First-principles data

tetragonal GaFr2F5 in P4/mmm, no. 123 by r²SCAN → me* (∥ ab) 0.47 m_0, electron effective mass along the c axis 0.56 m_0
rhombohedral Ba2Li7 in R-3m, no. 166 by r²SCAN → unscreened free-carrier plasma energy ħω_p 2.35 eV, smallest principal Drude plasma energy ħω_p 2.22 eV, energy of the lowest plasmon mode 6.55 eV, plasmonic quality factor −ε1/ε2 at 633 nm 2.5, solar absorptance of an opaque sample 21 %, VLT (10 nm film) 64 %
triclinic C20H15ClN2O in P-1, no. 2 by r²SCAN+rVV10 → average electron effective mass 5.00 m_0
tetragonal zinc antimonate in P42/mnm, no. 136, F_O, Wyckoff site 8j, x = 0.3, y = 0.3, z = 0.33, optimal growth conditions for forming the defect by r²SCAN with HSE06 band edges (remark: further charges may be stable) → defect formation energy with EF halfway between the VBM and CBM -0.66 eV
tetragonal ordered Sn0.5Si0.5Se2 in I-4, no. 82 by r²SCAN (remark: without LO-TO splitting) → highest optical phonon frequency at Γ 427 cm-1
monoclinic LiLaC2N4 in P21/m, no. 11 by r²SCAN → rms vibrational amplitude of Li in the a direction at 298 K 0.121 Å, √⟨u_b²⟩ of Li at 298 K 0.124 Å, 298 K rms displacement ⟨u_c²⟩^(1/2) of lithium atoms 0.112 Å, rms vibrational amplitude of La in the a direction at 298 K 0.089 Å, √⟨u_b²⟩ of La at 298 K 0.076 Å, 298 K rms displacement ⟨u_c²⟩^(1/2) of lanthanum atoms 0.079 Å
monoclinic MnNa2I5 in Cm, no. 8 by HSE06 → magnitude of the largest Mn magnetic moment within atomic spheres 4.28 Bohr magnetons, magnitude of the largest I magnetic moment within atomic spheres 0.10 Bohr magnetons
tetragonal SnIn2 in I4/mmm, no. 139 by r²SCAN → unscreened plasma frequency 9.21 eV, root mean square (RMS) electron velocity on the Fermi surface 13.8 ×10⁵ m/s, ρλ 8.37 ×10⁻¹⁶ Ω m², ωp,min 8.88 eV, ωp,max 9.37 eV, product of resistivity and electron mean free path along the most favourable axis 8.09 ×10⁻¹⁶ Ω m²
tetragonal ZnRhSc2 in P4/mmm, no. 123 by HSE06 → enthalpy of formation -0.82 eV per atom
monoclinic TiCu3O4 in C2/m, no. 12 by r²SCAN+U → energy above the ground-state hull 20 meV per atom, ρ 5.29 g cm⁻³
orthorhombic SnAg3 in Imm2, no. 44 by r²SCAN → ⟨q_Bader⟩(Ag) -0.08 e, ⟨q_Bader⟩(Sn) 0.24 e
defect chalcopyrite ZnGa2Se4 in I-4, neutral Se vacancy, Se-rich by r²SCAN → formation energy of the unrelaxed defect 3.66 eV, net magnetic moment change Δμ 0.0 Bohr magnetons